First-principles data

Calculations on InB6N4As3 (Imm2) (-2.4% biaxial strain in the (010) plane) with PBEsol yield a D(E) averaged from about 0.4 eV below to about 0.4 eV above E_F of 0.079 states/eV per atom, an energy difference ΔE with respect to the unstrained lattice of 17.73 meV/atom and an average in-plane normal stress (+ tensile, − compressive) of -11.83 GPa.

With r2SCAN+U, we obtain for Ni3OF5 (P2/m) an electron band mass of 9.20 m_0.

Experiment gives KNiF3 (Pm-3m) an ordered moment of 2.2 μB (perovskite, for Ni). Calculations on cubic perovskite potassium nickel trifluoride with r2SCAN0 yield a spin magnetic moment of Ni of 1.77 μB.

Calculations on Tl2SeSO5 (P1) with LDA (remark: doubtful: it includes the strain energy of another functional's geometry) yield a formation energy from the elements of -1.12 eV atom⁻¹.

Calculations on Cu2HgSiS4 (Pmn21) with r²SCAN yield a cell volume per atom of 19.2 Å^3/atom.

With r²SCAN, we obtain for Ca3Fe2N4 (Imm2) (at 600 K) a median group velocity of heat-carrying phonons along the direction of highest thermal conductivity of 2.7 km/s and a median relaxation time of heat-carrying phonons along the highest-κ direction of 1.6 ps.

With r²SCAN, we obtain for Hf2NiAg3 (P4mm) a ħω_p of 3.05 eV, a root mean square (RMS) electron velocity on the Fermi surface of 5.18 ×10⁵ m/s, a λ × ρ_0 of 28.8 ×10⁻¹⁶ Ω m², an ω_p,min of 1.27 eV, a maximum plasma frequency of 3.63 eV and a figure of merit ρλ along the optimal transport axis of 20.6 ×10⁻¹⁶ Ω m².

Calculations on Cs2ZnCl2F3 (Cmmm) with SevenNet-l3i5 (machine-learned potential) (remark: doubtful: the cell and its end members may not have kept one structure) yield an excess enthalpy over a mechanical mixture of P4/mmm Cs2ZnF5 and P4/mmm Cs2ZnCl5 of -53.54 meV/atom.

Calculations on SrNbWO6 (strontium niobium tungsten oxide) (P4/mmm) with r²SCAN yield a formation energy from the elements of -2.83 eV atom⁻¹.

With PET-OMAD-S (machine-learned potential), we obtain for Mg3BeN2O (P4/mmm) a c44 of 21.44 GPa, a Voigt-Reuss-Hill Poisson ratio ν_VRH of 0.323, a v_L (polycrystal) of 8.322 km/s, a polycrystalline shear wave velocity of 4.259 km/s and a Θ_D (elastic) of 653.3 K.

Calculations on TiCo6Zn5 (P2/m) with r²SCAN yield a principal EFG component V_zz at the Ti site of -0.54 ×10²¹ V/m², a titanium electric field gradient (EFG) asymmetry parameter of 0.78, a modulus of the titanium nuclear quadrupole coupling e²Qq/h of 3.23 MHz and a highest ν_NQR(Ti) of 0.647 MHz.

With LDA, we obtain for Ti3VAl2C2 (titanium vanadium aluminum carbide) (P-3m1) a D(E) averaged from about 0.4 eV below to about 0.4 eV above E_F of 0.465 states/eV per atom.

Calculations on LiF2H (R-3m) (+4.5% biaxial strain in the (11-20) plane) with PET-OMAD-S (machine-learned potential) yield a cell volume per atom of 9.0 Å^3/atom.

Calculations on melt-quenched amorphous (SiO2)0.811(MgO)0.137(Al2O3)0.053 with r²SCAN (remark: a learned potential made the glass) yield a formation energy E_f of -2.924 eV atom⁻¹.

With r²SCAN, we obtain for FrCuF3 (francium copper fluoride) (P4/mbm) a distance between the nearest copper and fluorine atoms of 1.84 Å and a distance between the nearest francium and fluorine atoms of 3.11 Å.

With r2SCAN-L, we obtain for SrInB2O6 (R-3) a cell volume per atom of 12.6 Å^3/atom.

With r2SCAN+rVV10 shifted to the HSE06 gap, we obtain for Cs3Bi2UTe6 (cesium bismuth uranium telluride) (C2/m) a computed onset energy in excess of the band gap E_g of 0.25 eV, an absorption threshold for vertical transitions at α = 10 μm⁻¹ of 3.27 eV, an α_dir(589 nm) of 5.6 per μm and an ideal solar cell efficiency for a 0.5 μm thick absorber with direct absorption only of 23.8 %.

With MS2, we obtain for the neutral Sr_{i} defect in Li2SrSe2 (lithium strontium selenide) (P-3m1) (30-atom cell) (remark: doubtful) a cell spin magnetic moment of 0.250 μB and a maximum local spin moment of 0.021 μB.

With r²SCAN, we obtain for FrLiSO4 (Pnma) a principal EFG component V_zz at the S site of 0.145 ×10²¹ V/m², a sulfur electric field gradient (EFG) asymmetry parameter of 0.86, a modulus of the sulfur nuclear quadrupole coupling e²Qq/h of 0.244 MHz and a highest ν_NQR(S) of 0.136 MHz.

With r²SCAN, we obtain for a (001) slab of Ba2SrTeO6 (C2/m) (top layer a half layer of Sr, then O, from the bulk band edges) a surface ionization potential of 3.24 eV.

Calculations on the neutral Vac_{N} defect in ThNH (P4/nmm) (N-rich) with r²SCAN yield a defect formation energy of 3.91 eV.

Calculations on Rb4Y3NpS8 (rubidium yttrium neptunium sulfide) (R-3m) with r2SCAN+rVV10 yield an energy above the convex hull of 2 meV/atom, an energy of cohesion of 4.98 eV atom⁻¹, a density ρ of 4.17 g/cm3 and a SOC-corrected formation energy of -2.100 eV atom⁻¹.

With r2SCAN+rVV10 shifted to the HSE06 gap, we obtain for PaOI (R-3m) a refractive index for 589 nm light polarised normal to the c axis of 2.81 and a refractive index along the c axis at 589 nm of 1.60.

Calculations on Lu2CuAl3 intermetallic (P3m1) with MACE-MPA-0 (machine-learned potential) yield a formation energy from the elements of -0.43 eV atom⁻¹.

With r²SCAN, we obtain for Ca2Ag4Zn3Al intermetallic (P-4m2) a modulus of the aluminum nuclear quadrupole coupling e²Qq/h of 5.51 MHz and a highest ν_NQR(Al) of 1.65 MHz.

With r²SCAN, we obtain for Pt2Cu5Au2 intermetallic (C2/m) a mean Pt Bader volume of 17.5 Å^3, a mean Cu Bader volume of 10.8 Å^3 and a mean Au Bader volume of 17.2 Å^3.

With r²SCAN, we obtain for Y3Ga5GeO14 (P321) (no spin) a formation energy from the elements of -2.62 eV atom⁻¹.

Calculations on CaCu2GaSi (Imm2) with r²SCAN yield an ε_2 at 3 eV excluding the intraband (Drude) term of 12 and an ε_2 at 5 eV excluding the intraband (Drude) term of 6.6.

Calculations on ScPtCuIn intermetallic (F-43m) with MACE-MPA-0 (machine-learned potential) yield a formation energy from the elements of -0.65 eV atom⁻¹.

With GFN1-xTB (tight binding), we obtain for ordered GaP0.8Sb0.2 (Cm) a cell volume per atom of 23.6 Å^3/atom.

With r2SCAN with HSE06 band edges, we obtain for the Ti_{Al} defect in κ-aluminium oxide (site 4a at 0.17 0.03 0) a number of unpaired electrons in the +1 charge state of 0.00, a number of unpaired electrons in the 0 charge state of 1 and a number of unpaired electrons in the -1 charge state of 2.

Calculations on scandium tellurite (Sc2(TeO3)3) (P63/m) (at 300 K) with r²SCAN yield a median group velocity of heat-carrying phonons along the direction of highest thermal conductivity of 1.6 km/s and a median relaxation time of heat-carrying phonons along the highest-κ direction of 6.9 ps.